First-principles data

With PBEsol, we obtain for δ′-Ti2N (space group I41/amd) (-2% biaxial strain in the (100) plane) a softest optical mode frequency at q = 0 (negative if unstable) of 225.4 cm⁻¹.
Calculations on HgPbZn3S3Te2 (space group Cm) with r2SCAN yield a softest optical mode frequency at q = 0 (negative if unstable) of 17.26 cm⁻¹.
Calculations on Hf3PtCu2 (space group P4/mmm) with PBEsol yield a softest optical mode frequency at q = 0 (negative if unstable) of 63.18 cm⁻¹.
Calculations on Cd2Al2O5 (space group Ima2) (in the unit cell of Ca2Al2O5) with PBEsol yield a softest optical mode frequency at q = 0 (negative if unstable) of -151.9 cm⁻¹.